DFT results

NiB2O4 in C2/c, spins parallel
functional: SOGGA
magnetic moment: 0.29 μB/atom

CaAu4Cd2 in I4/mmm
functional: r²SCAN
formation energy: -0.49 eV/atom

tetragonal Pb4Ga4GeS12 in P-421c
functional: r²SCAN
electron effective mass: 1.40 m_e

brownmillerite Sr2Co2O5 in Ima2
functional: rev-vdW-DF2
formation energy: -1.98 eV/atom

film of rhombohedral Pd20Te7 (11-20) on cubic MgAu (110)
functional: r2SCAN+rVV10
work of separation: 2.17 J/m²
shortest distance across: 2.56 Å
contact potential: 0.778 eV

trigonal RbLiTeCl6 in P312
functional: HSE06
electron effective mass: 1.67 m_e

orthorhombic La2Al4O9 in Pbam, electrons as charge carriers
functional: HSE06 + spin-orbit coupling
highest power factor over relaxation time (300 K): 5.5 ×10¹⁰ W/(m K² s)
highest power factor over relaxation time (600 K): 12 ×10¹⁰ W/(m K² s)
highest power factor over relaxation time (900 K): 15 ×10¹⁰ W/(m K² s)

monoclinic ScGeTe3 in P21/m
functional: r2SCAN+rVV10
bulk modulus: 30 GPa

orthorhombic Ba2AlNpTe5 in Cmc21
functional: r2SCAN+rVV10
electrons per atom (filled shells, Te 5s): 1.7
band centre from the valence band top (filled shells, Te 5s): -10.56 eV
electrons per atom (filled shells, Te 5p): 4.8
band centre from the valence band top (filled shells, Te 5p): -2.08 eV

K3Pu3SbS8 in R-3m
functional: HSE06
calculated band gap: 0.00 eV

Rb3K2InBr6 in C2/m
functional: r2SCAN+rVV10
elastic constant (C11): 39.6 GPa
elastic constant (C12): 5.3 GPa
elastic constant (C13): 6.8 GPa
elastic constant (C22): 27.1 GPa
elastic constant (C23): 19.3 GPa
elastic constant (C33): 26.2 GPa

BaAuTeF in P4/nmm, electrons
functional: r2SCAN + spin-orbit coupling
remark: The undoped crystal's own electrons and holes change the coefficient by 10 μV/K or more up to 10¹⁸ per cm³ at 900 K, and the second set's often at heavier doping and lower temperature too. Those values hang on the gap, and on giving electrons and holes the same relaxation time. r2SCAN usually makes a gap too narrow. HSE06 gives these bands a gap of 1.33 eV
highest power factor over relaxation time (300 K): 4.8 ×10¹⁰ W/(m K² s)
highest power factor over relaxation time (600 K): 11 ×10¹⁰ W/(m K² s)
highest power factor over relaxation time (900 K): 17 ×10¹⁰ W/(m K² s)

monoclinic C8H23Cl2N3V in Cc
functional: r2SCAN+rVV10
hole mass (at 2° from c): 32 m_e

Mg2CdP2 in P3m1
functional: HSE06
calculated band gap: 1.42 eV

cubic IrPTe in P213
functional: r²SCAN
volume: 18.6 Å³/atom

hexagonal Zr2CrAl3 in P63/mmc
functional: r²SCAN
mean Bader basin volume (Zr): 17.3 Å³
mean Bader basin volume (Cr): 18.4 Å³
mean Bader basin volume (Al): 17.8 Å³

orthorhombic Sm7VO4Se8 in Pbam
functional: r²SCAN
density: 6.77 g/cm³

monoclinic Ac2AgSbO6 in C2/m
functional: r²SCAN
formation energy: -2.48 eV/atom

monoclinic NiPtO3 in P21/c
functional: HSE06
calculated band gap: 3.09 eV

rhombohedral TiW7 in R-3m, spin-orbit: if heavy
functional: the bands' velocities (r2SCAN, with PBEsol's spin-orbit correction)
plasma energy in r2SCAN, with any correction for spin-orbit coupling: 5.74 eV

film of hexagonal MoTe2 (0001) on cubic CsF (100)
functional: r2SCAN+rVV10
work of separation: 0.231 J/m²
shortest distance across: 3.98 Å
interface dipole: 0.191 eV

Sc2AlSi2 in P4/mbm, (310) surface
functional: PBEsol
work function: 3.93 eV

CrB-type calcium monosilicide in Cmcm, uniaxial strain ∥ [100]: -2%
functional: HSE06
lowest optical phonon at the zone centre (negative if imaginary): 150.7 cm⁻¹

orthorhombic Cs3CdBr6 in Cmc21
functional: r2SCAN+rVV10
electrons per atom (filled shells, Cs 5p): 6.0
band centre from the Fermi level (filled shells, Cs 5p): -7.91 eV
electrons per atom (filled shells, Cd 4d): 10
band centre from the Fermi level (filled shells, Cd 4d): -8.07 eV
electrons per atom (filled shells, Br 4p): 5.6
band centre from the Fermi level (filled shells, Br 4p): -2.17 eV